{"formula": "CH3NH3SnI3", "sg": "Pm", "xc": "r2SCAN+rVV10", "volume of the unit cell (12 atoms) [Å³]": 240.6}
{"formula": "PdAg", "sg": "Fddd", "xc": "vdW-DF3-opt1", "volume of the unit cell (Z = 8) [Å³]": 252.3, "volume per atom [Å³]": 15.77}
{"formula": "In4PAs2Sb", "sg": "Cm", "xc": "MACE-MPA-0 (machine-learned potential)", "volume of the unit cell [Å³]": 485.3, "number of formula units Z": 2}
{"formula": "Ga2InAsSb2", "sg": "P3m1", "xc": "PBEsol", "volume of the unit cell [Å³]": 171.4, "number of formula units Z": 1, "volume per atom [Å³]": 28.57}
{"formula": "Tl2CuCoFeS4", "sg": "P4_222", "xc": "HSE06+D3", "volume of the unit cell [Å³]": 400.5, "number of formula units Z": 2}
{"formula": "Zr6MnAu", "sg": "Fmmm", "xc": "r2SCAN", "volume of the unit cell [Å³]": 659.8, "number of atoms in the cell": 32}
{"formula": "CrS2", "sg": "I-42d", "xc": "rev-vdW-DF2", "volume of the unit cell (12 atoms) [Å³]": 255.1, "volume per atom [Å³]": 21.26}
{"formula": "CaZn(SCN)4", "sg": "C2", "xc": "r2SCAN", "volume of the unit cell [Å³]": 560.0, "number of formula units Z": 2}
{"formula": "Ta2NbB6", "sg": "P6/mmm", "xc": "r2SCAN", "volume of the unit cell [Å³]": 82.35, "number of atoms in the cell": 9}
{"formula": "IrS2", "sg": "P42/mnm", "xc": "r2SCAN", "volume of the unit cell [Å³]": 105.5, "number of atoms in the cell": 6}
{"formula": "Sc6Ga2N", "sg": "Fm-3m", "xc": "SCAN+rVV10", "volume of the unit cell (Z = 4) [Å³]": 670.2}
{"formula": "SrAl2O4", "sg": "C2", "xc": "r2SCANh", "volume of the unit cell [Å³]": 384.2, "number of atoms in the cell": 28, "volume per atom [Å³]": 13.72}
{"formula": "CoCu3", "sg": "P-6m2", "xc": "r2SCAN", "volume of the unit cell (Z = 1) [Å³]": 45.34, "volume per atom [Å³]": 11.34}
{"formula": "CoPd5", "sg": "R32", "xc": "PBEsol", "volume of the unit cell (hexagonal axes, Z = 3) [Å³]": 253.0}
{"formula": "half-Heusler MnCoSb", "sg": "F-43m", "xc": "r2SCAN", "volume of the unit cell (Z = 4) [Å³]": 199.7}
{"formula": "TcIr3", "sg": "P6_3/mmc", "xc": "r2SCAN", "volume of the unit cell (8 atoms) [Å³]": 113.1}
{"formula": "NaHTeO4", "sg": "P2_1/c", "xc": "PBE", "volume of the unit cell [Å³]": 416.2, "number of formula units Z": 4}
{"formula": "D019 Ti3Ga", "xc": "r2SCAN", "volume of the unit cell [Å³]": 129.4, "number of atoms in the cell": 8}
{"formula": "Zr3C2", "sg": "R-3c", "xc": "SevenNet-l3i5 (machine-learned potential)", "volume of the unit cell (hexagonal axes) [Å³]": 471.9, "number of formula units Z": 6}
{"formula": "ordered AgBi3Te2.5S2.5", "sg": "Pm", "xc": "PBE", "volume of the unit cell (18 atoms) [Å³]": 573.3}
{"formula": "Mg2C", "sg": "Fm-3m", "xc": "LDA", "volume of the unit cell [Å³]": 156.9, "number of formula units Z": 4, "volume per atom [Å³]": 13.08}
{"formula": "Pt2Al3", "sg": "P-3m1", "xc": "EAM (force field)", "volume of the unit cell [Å³]": 82.02, "number of formula units Z": 1}
{"formula": "Cu2Sb-type MnAlGe", "xc": "SevenNet-l3i5 (machine-learned potential)", "volume of the unit cell [Å³]": 89.62, "number of formula units Z": 2}
{"formula": "ordered Rb0.5K0.5AgTe", "sg": "P-3m1", "xc": "r2SCAN", "volume of the unit cell [Å³]": 198.8, "number of atoms in the cell": 6}
{"formula": "Sc5OsPd4", "sg": "P4/mmm", "xc": "HSE06", "volume of the unit cell (10 atoms) [Å³]": 176.4, "volume per atom [Å³]": 17.64}
{"formula": "Cu2ZnSnSe2S2", "sg": "Fmm2", "xc": "HSE06", "volume of the unit cell [Å³]": 696.3, "number of atoms in the cell": 32, "volume per atom [Å³]": 21.76}
{"formula": "VB2", "sg": "P63/mmc", "xc": "r2SCAN", "volume of the unit cell [Å³]": 99.56, "number of formula units Z": 4}
{"formula": "Tl2SnFCl5", "sg": "I4mm", "xc": "r2SCAN", "volume of the unit cell [Å³]": 482.1, "number of formula units Z": 2, "volume per atom [Å³]": 26.78}
{"formula": "TiMoN", "sg": "P4/mmm", "xc": "r2SCAN", "volume of the unit cell [Å³]": 35.95, "number of atoms in the cell": 3}
{"formula": "Y6Rh2Al5SnGe4", "sg": "Amm2", "xc": "r2SCAN", "volume of the unit cell (Z = 2) [Å³]": 720.3, "volume per atom [Å³]": 20.01}
{"formula": "Be3ZnO4", "sg": "I-42m", "xc": "PBE", "volume of the unit cell (Z = 2) [Å³]": 130.3}
{"formula": "HfAg4Au4", "sg": "Cm", "xc": "MACE-MPA-0 (machine-learned potential)", "volume of the unit cell (18 atoms) [Å³]": 328.4}